Computed values

Compound, Symmetry, Functional, Result
MgGeSbAsO8, Cm, PBEsol, cell volume 286.0 Å³; number of atoms in the cell 24; volume per atom 11.91 Å³
Ca4Cl3FAt4, I-42m, r2SCAN+D3(BJ)-ATM, unit cell volume (Z = 2) 727.2 Å³